DFT results

Calculations on aluminum silicon strontium oxide glass (Si/(Al+Si+Sr) = 0.28, Sr/(Al+Si+Sr) = 0.27) with r²SCAN+rVV10 (remark: a learned potential made the glass; this method failed its lab check; its conductivities tend to be low) yield a 100 K thermal conductivity by the Allen-Feldman (AF) method of 0.417 W/m·K, a 150 K thermal conductivity by the Allen-Feldman (AF) method of 0.570 W/m·K, a 200 K thermal conductivity by the Allen-Feldman (AF) method of 0.676 W/m·K, a 250 K thermal conductivity by the Allen-Feldman (AF) method of 0.752 W/m·K, a 400 K thermal conductivity by the Allen-Feldman (AF) method of 0.880 W/m·K and a 500 K thermal conductivity by the Allen-Feldman (AF) method of 0.923 W/m·K.

With r²SCAN+rVV10, we obtain for IGTO glass (Ga:In:Sn = 47:29:24) (remark: a learned potential made the glass; this method failed its lab check; its conductivities tend to be low) a 600 K thermal conductivity by the Allen-Feldman (AF) method of 0.947 W/m·K.

With r²SCAN+rVV10, we obtain for tantalum aluminum oxide glass (Al/(Ta+Al) = 0.35) (remark: a learned potential made the glass; this method failed its lab check; its conductivities tend to be low) a 100 K thermal conductivity by the Allen-Feldman (AF) method of 0.367 W/m·K, a 150 K thermal conductivity by the Allen-Feldman (AF) method of 0.503 W/m·K, a 200 K thermal conductivity by the Allen-Feldman (AF) method of 0.602 W/m·K, a 250 K thermal conductivity by the Allen-Feldman (AF) method of 0.675 W/m·K, a 400 K thermal conductivity by the Allen-Feldman (AF) method of 0.803 W/m·K and a 500 K thermal conductivity by the Allen-Feldman (AF) method of 0.846 W/m·K.

With r²SCAN+rVV10, we obtain for amorphous Ge50Se25Te25 (remark: a learned potential made the glass; this method failed its lab check; its conductivities tend to be low) a 100 K thermal conductivity by the Allen-Feldman (AF) method of 0.164 W/m·K, a 150 K thermal conductivity by the Allen-Feldman (AF) method of 0.174 W/m·K, a 200 K thermal conductivity by the Allen-Feldman (AF) method of 0.178 W/m·K, a 250 K thermal conductivity by the Allen-Feldman (AF) method of 0.180 W/m·K, a 400 K thermal conductivity by the Allen-Feldman (AF) method of 0.182 W/m·K and a 500 K thermal conductivity by the Allen-Feldman (AF) method of 0.182 W/m·K.

Calculations on amorphous Al56Si34Y10 oxide with r²SCAN+rVV10 (remark: a learned potential made the glass; this method failed its lab check; its conductivities tend to be low) yield a 100 K thermal conductivity by the Allen-Feldman (AF) method of 0.463 W/m·K, a 150 K thermal conductivity by the Allen-Feldman (AF) method of 0.683 W/m·K, a 200 K thermal conductivity by the Allen-Feldman (AF) method of 0.844 W/m·K, a 250 K thermal conductivity by the Allen-Feldman (AF) method of 0.961 W/m·K, a 400 K thermal conductivity by the Allen-Feldman (AF) method of 1.16 W/m·K and a 500 K thermal conductivity by the Allen-Feldman (AF) method of 1.23 W/m·K.

With r²SCAN+rVV10, we obtain for In–Ag–As–Se glass (14 at.% In, 9 at.% Ag, 5 at.% As and 72 at.% Se) (remark: a learned potential made the glass; this method failed its lab check; its conductivities tend to be low) a 100 K thermal conductivity by the Allen-Feldman (AF) method of 0.154 W/m·K, a 150 K thermal conductivity by the Allen-Feldman (AF) method of 0.161 W/m·K, a 200 K thermal conductivity by the Allen-Feldman (AF) method of 0.165 W/m·K, a 250 K thermal conductivity by the Allen-Feldman (AF) method of 0.166 W/m·K, a 400 K thermal conductivity by the Allen-Feldman (AF) method of 0.168 W/m·K and a 500 K thermal conductivity by the Allen-Feldman (AF) method of 0.168 W/m·K.

With r²SCAN+rVV10, we obtain for Sb–Te–Se glass (23 at.% Sb, 67 at.% Te and 10 at.% Se) (remark: a learned potential made the glass; this method failed its lab check; its conductivities tend to be low) a 100 K thermal conductivity by the Allen-Feldman (AF) method of 0.149 W/m·K, a 150 K thermal conductivity by the Allen-Feldman (AF) method of 0.155 W/m·K, a 200 K thermal conductivity by the Allen-Feldman (AF) method of 0.157 W/m·K, a 250 K thermal conductivity by the Allen-Feldman (AF) method of 0.158 W/m·K, a 400 K thermal conductivity by the Allen-Feldman (AF) method of 0.159 W/m·K and a 500 K thermal conductivity by the Allen-Feldman (AF) method of 0.159 W/m·K.

With r²SCAN+rVV10, we obtain for Ge–Sb–S glass (18 at.% Ge, 24 at.% Sb and 58 at.% S) (remark: a learned potential made the glass; this method failed its lab check; its conductivities tend to be low) a 100 K thermal conductivity by the Allen-Feldman (AF) method of 0.144 W/m·K, a 150 K thermal conductivity by the Allen-Feldman (AF) method of 0.160 W/m·K, a 200 K thermal conductivity by the Allen-Feldman (AF) method of 0.168 W/m·K, a 250 K thermal conductivity by the Allen-Feldman (AF) method of 0.173 W/m·K, a 400 K thermal conductivity by the Allen-Feldman (AF) method of 0.179 W/m·K and a 500 K thermal conductivity by the Allen-Feldman (AF) method of 0.180 W/m·K.

Calculations on SiCN glass (atomic ratio Si:C:N = 46:20:34, 2.993 g/cc) with r²SCAN+rVV10 (remark: a learned potential made the glass; this method failed its lab check; its conductivities tend to be low) yield a 600 K thermal conductivity by the Allen-Feldman (AF) method of 1.85 W/m·K.

With r²SCAN+rVV10, we obtain for amorphous Si oxynitride with 42% N (remark: a learned potential made the glass; the cells have voids; this method failed its lab check; its conductivities tend to be low) a 600 K thermal conductivity by the Allen-Feldman (AF) method of 1.29 W/m·K.

Calculations on Ge–Te–S glass (27 at.% Ge, 23 at.% Te and 50 at.% S) with r²SCAN+rVV10 (remark: a learned potential made the glass; this method failed its lab check; its conductivities tend to be low) yield a 600 K thermal conductivity by the Allen-Feldman (AF) method of 0.159 W/m·K.

With r²SCAN+rVV10, we obtain for amorphous B60Si40 at 2.282 g/cm³ (remark: a learned potential made the glass; this method failed its lab check; its conductivities tend to be low) a 100 K thermal conductivity by the Allen-Feldman (AF) method of 0.403 W/m·K, a 150 K thermal conductivity by the Allen-Feldman (AF) method of 0.578 W/m·K, a 200 K thermal conductivity by the Allen-Feldman (AF) method of 0.688 W/m·K, a 250 K thermal conductivity by the Allen-Feldman (AF) method of 0.757 W/m·K, a 400 K thermal conductivity by the Allen-Feldman (AF) method of 0.856 W/m·K and a 500 K thermal conductivity by the Allen-Feldman (AF) method of 0.884 W/m·K.